DFT results

## SrCa₄Se₅ [C2/m]
r2SCAN+rVV10 results
ratio of bulk modulus to shear modulus: 1.47
longitudinal wave speed c_L: 4.99 km/s
shear wave velocity: 2.98 km/s
average elastic wave velocity v_m: 3.30 km/s
T_D: 329 K
κ_ph,min: 0.68 W/m·K

## SrMg₂Al₂N₄ [Cm]
r2SCAN meta-GGA results
ratio of bulk modulus to shear modulus: 1.53
longitudinal wave speed c_L: 8.37 km/s
shear wave velocity: 4.94 km/s
average elastic wave velocity v_m: 5.47 km/s
T_D: 706 K
κ_ph,min: 1.9 W/m·K

## Rh₆Ir₂Pt [C2/m]
r2SCAN meta-GGA results
remark: metallic, and in good metals electrons carry most of the heat
ratio of bulk modulus to shear modulus: 1.77
longitudinal wave speed c_L: 5.79 km/s
shear wave velocity: 3.29 km/s
average elastic wave velocity v_m: 3.66 km/s
T_D: 452 K
κ_ph,min: 1.2 W/m·K

## TiNbV4 [F-43m]
r2SCAN meta-GGA results
remark: metallic, and in good metals electrons carry most of the heat
ratio of bulk modulus to shear modulus: 8.52
longitudinal wave speed c_L: 5.50 km/s
shear wave velocity: 1.75 km/s
average elastic wave velocity v_m: 2.00 km/s
T_D: 241 K
κ_ph,min: 0.83 W/m·K

## PdAgAu₆ [Amm2]
r2SCAN meta-GGA results
remark: metallic, and in good metals electrons carry most of the heat
ratio of bulk modulus to shear modulus: 4.90
longitudinal wave speed c_L: 3.36 km/s
shear wave velocity: 1.35 km/s
average elastic wave velocity v_m: 1.53 km/s
T_D: 176 K
κ_ph,min: 0.51 W/m·K

## La₄Ir [I4₁/amd]
r2SCAN meta-GGA results
remark: metallic, and in good metals electrons carry most of the heat
ratio of bulk modulus to shear modulus: 2.21
longitudinal wave speed c_L: 2.85 km/s
shear wave velocity: 1.52 km/s
average elastic wave velocity v_m: 1.69 km/s
T_D: 154 K
κ_ph,min: 0.30 W/m·K

## Sc₁₀Sn₃Te₃ [P6̄2m]
r2SCAN meta-GGA results
remark: metallic, and in good metals electrons carry most of the heat
ratio of bulk modulus to shear modulus: 1.67
longitudinal wave speed c_L: 4.99 km/s
shear wave velocity: 2.88 km/s
average elastic wave velocity v_m: 3.20 km/s
T_D: 334 K
κ_ph,min: 0.74 W/m·K

## Mg₅ZnN₄ [Pmmn]
r2SCAN meta-GGA results
ratio of bulk modulus to shear modulus: 1.83
longitudinal wave speed c_L: 7.99 km/s
shear wave velocity: 4.50 km/s
average elastic wave velocity v_m: 5.00 km/s
T_D: 648 K
κ_ph,min: 1.8 W/m·K

## LiZrCoSn [F4̄3m]
r2SCAN meta-GGA results
ratio of bulk modulus to shear modulus: 1.57
longitudinal wave speed c_L: 5.61 km/s
shear wave velocity: 3.30 km/s
average elastic wave velocity v_m: 3.65 km/s
T_D: 438 K
κ_ph,min: 1.1 W/m·K

## Sc3AgAu2 [P4/mmm]
r2SCAN meta-GGA results
remark: metallic, and in good metals electrons carry most of the heat
ratio of bulk modulus to shear modulus: 2.67
longitudinal wave speed c_L: 4.20 km/s
shear wave velocity: 2.10 km/s
average elastic wave velocity v_m: 2.35 km/s
T_D: 260 K
κ_ph,min: 0.64 W/m·K

## SrNiCu2Ga4 [R-3m]
r2SCAN meta-GGA results
remark: metallic, and in good metals electrons carry most of the heat
ratio of bulk modulus to shear modulus: 2.11
longitudinal wave speed c_L: 4.40 km/s
shear wave velocity: 2.37 km/s
average elastic wave velocity v_m: 2.65 km/s
T_D: 305 K
κ_ph,min: 0.76 W/m·K

## Sr2AgIrO6 [P-1]
r2SCAN meta-GGA results
ratio of bulk modulus to shear modulus: 3.64
longitudinal wave speed c_L: 4.44 km/s
shear wave velocity: 1.99 km/s
average elastic wave velocity v_m: 2.25 km/s
T_D: 279 K
κ_ph,min: 0.82 W/m·K

## ZnNiAs₂O₇ [P2₁/c]
r2SCAN+U results
ratio of bulk modulus to shear modulus: 2.59
longitudinal wave speed c_L: 6.01 km/s
shear wave velocity: 3.03 km/s
average elastic wave velocity v_m: 3.40 km/s
T_D: 441 K
κ_ph,min: 1.3 W/m·K

## Mg(H₂SO₄)₂(HSO₄)₂ [P2₁/c]
r2SCAN+rVV10 results
ratio of bulk modulus to shear modulus: 1.43
longitudinal wave speed c_L: 4.37 km/s
shear wave velocity: 2.63 km/s
average elastic wave velocity v_m: 2.91 km/s
T_D: 394 K
κ_ph,min: 1.1 W/m·K

## NH₄In(C₂O₄)₂·2H₂O [P6₂22]
r2SCAN+rVV10 results
ratio of bulk modulus to shear modulus: 4.52
longitudinal wave speed c_L: 5.21 km/s
shear wave velocity: 2.15 km/s
average elastic wave velocity v_m: 2.44 km/s
T_D: 326 K
κ_ph,min: 1.1 W/m·K

## SrCo₂(PO₄)₂ [P1̄]
r2SCAN+U results
ratio of bulk modulus to shear modulus: 2.12
longitudinal wave speed c_L: 5.77 km/s
shear wave velocity: 3.10 km/s
average elastic wave velocity v_m: 3.46 km/s
T_D: 452 K
κ_ph,min: 1.3 W/m·K